Simulation summary

crystal  symmetry  theory  result
In2ScYN4  Pm, #6  DFT (r2SCAN)  unit-cell volume (Z = 2) 206.0 Å³
TlScZnSSe3  P1, #1  WC  unit-cell volume 181.9 Å³; number of formula units Z 1; volume per atom 25.98 Å³
TlSbTi2O6  Amm2  MACE-MPA-0 (machine-learned potential)  unit-cell volume (20 atoms) 267.9 Å³; volume per atom 13.40 Å³
VNbTa2Ti2Si12  C2, #5  DFT-PBEsol  unit-cell volume (Z = 2) 499.3 Å³; volume per atom 13.87 Å³
B9C2N9  Cm, #8  r²SCAN+rVV10  unit-cell volume (120 atoms) 1058 Å³
Cu2RbSbSe4  P3121, #152  DFT (r2SCAN)  unit-cell volume (24 atoms) 645.4 Å³; volume per atom 26.89 Å³
Ti2MgN3  Immm, #71  DFT (r2SCAN)  unit-cell volume 114.7 Å³; number of formula units Z 2
CoNi2NaO6  I41/amd, #141  r²SCAN+U+rVV10  unit-cell volume 803.2 Å³; number of atoms in the cell 80